Simulation summary

intermetallic Co3Cu5 (space group P2/m) / SevenNet-0 (machine-learned potential) / unit-cell volume: 92.07 Å³ / number of atoms in the cell: 8
SnIrTeSe6 (space group P-31m) / r²SCAN+rVV10 / unit-cell volume (18 atoms): 444.6 Å³
CaAgGaSe2S (space group P1) / HSE06 / unit-cell volume (12 atoms): 296.3 Å³
GaBN2 (space group P-4m2) / MACE-MPA-0 (machine-learned potential) / unit-cell volume: 33.90 Å³ / number of formula units Z: 1
strontium lead hafnium oxide (SrPbHf2O6) (space group P4/mmm) / SevenNet-0+D3(BJ) (machine-learned potential) / unit-cell volume (10 atoms): 140.4 Å³ / volume per atom: 14.04 Å³
Ga2BN3 (space group Imm2) / WC / unit-cell volume: 113.2 Å³ / number of formula units Z: 2
Cd2MnS3 (space group P63mc) / HSE06 (remark: not the ground state) / unit-cell volume: 294.7 Å³ / number of atoms in the cell: 12
hafnium chromium antimonide (Hf10CrSb5) (space group I422) / PBE / unit-cell volume: 677.8 Å³ / number of formula units Z: 2
potassium chromium selenide (KCr3Se3) (space group P63/m) / PBE / unit-cell volume (Z = 2): 299.9 Å³ / volume per atom: 21.42 Å³
chromium antimony trisulfide (space group Pnma) / r²SCAN+rVV10 / unit-cell volume (20 atoms): 406.6 Å³ / volume per atom: 20.33 Å³
Pb2TeBr2 (space group R-3m) / rVV10 / unit-cell volume (hexagonal axes): 534.0 Å³ / number of atoms in the cell: 15 / volume per atom: 35.60 Å³
zirconium molybdenum oxide (ZrMoO4) (space group I41/amd) / vdW-DF-cx / unit-cell volume (24 atoms): 249.4 Å³
Sr4MnTi3O12 (space group Im-3m) / r²SCAN+U / unit-cell volume (40 atoms): 467.6 Å³ / volume per atom: 11.69 Å³
gallium aluminum arsenide (GaAl4As5) (space group R3m) / HSE06 / unit-cell volume (hexagonal axes): 688.5 Å³ / number of formula units Z: 3 / volume per atom: 22.95 Å³
indium gallium aluminum arsenide (InGaAl3As5) (space group Imm2) / PET-OMAD-S (machine-learned potential) / unit-cell volume: 477.3 Å³ / number of atoms in the cell: 20 / volume per atom: 23.86 Å³
ScMnInBi3 (space group P3m1) / r²SCAN+rVV10 / unit-cell volume (36 atoms): 974.9 Å³
mercury cadmium zinc sulfide (Hg2CdZnS4) (space group Cm) / r2SCAN / unit-cell volume: 1156 Å³ / number of atoms in the cell: 48
B2 sodium iodide / PBEsol / unit-cell volume (Z = 1): 63.40 Å³
Th2SiTe2 (space group R-3m) / HSE06+D3 / unit-cell volume (hexagonal axes, 15 atoms): 482.1 Å³ / volume per atom: 32.14 Å³
Y2NiMnO6 (space group P-6m2) / PBE / unit-cell volume (10 atoms): 124.6 Å³
intermetallic La2MgRe3 (space group P63/mmc) / r2SCAN / unit-cell volume: 248.0 Å³ / number of atoms in the cell: 12 / volume per atom: 20.67 Å³
intermetallic TiW7 (space group P2/m) / r2SCAN / unit-cell volume: 127.4 Å³ / number of formula units Z: 1
yttrium scandium indium nitride (Y2ScInN4) (space group Pmm2) / HSE06 / unit-cell volume (8 atoms): 105.8 Å³
beryllium zinc telluride (BeZnTe2) (space group R3m) / r²SCAN+D3(BJ)-ATM+SOC / unit-cell volume (hexagonal axes, Z = 3): 302.9 Å³ / volume per atom: 25.24 Å³
lithium barium iridium fluoride (LiBa7Ir8F48) (space group P1) / r2SCAN / unit-cell volume (Z = 1): 913.3 Å³
platinum vanadium silicide (PtVSi) (space group P63/mmc) / MACE-MPA-0 (machine-learned potential) / unit-cell volume: 81.73 Å³ / number of formula units Z: 2 / volume per atom: 13.62 Å³
ZrNiCuSi2 (space group I-4m2) / SOGGA / unit-cell volume (Z = 2): 135.9 Å³
silver titanium oxide (AgTiO3) (space group Im-3) / r2SCAN / unit-cell volume (Z = 8): 433.2 Å³
aluminum monophosphide (space group R-3m) / SevenNet-0 (machine-learned potential) / unit-cell volume (hexagonal axes): 259.9 Å³ / number of formula units Z: 6
LaBiO2Te (space group P21/m) / HSE06 / unit-cell volume: 231.2 Å³ / number of atoms in the cell: 10
intermetallic TiZnGa (space group P-6m2) / PBEsol / unit-cell volume: 44.40 Å³ / number of atoms in the cell: 3
titanium tungsten cobalt germanide (Ti2WCo3Ge3) (space group Amm2) / MACE-MPA-0 (machine-learned potential) / unit-cell volume: 243.7 Å³ / number of formula units Z: 2 / volume per atom: 13.54 Å³